Ac<sub>2</sub>Ga<sub>2</sub>Te in R-3m / r2SCAN+rVV10 / magnetic moment 0.00 μB per formula unit